At the TASK level, BeP<sub>2</sub> in P2<sub>1</sub>/c (ε<sub>biax</sub> = +0.5% in the (010) plane) shows a theoretical band gap of 1.47 eV.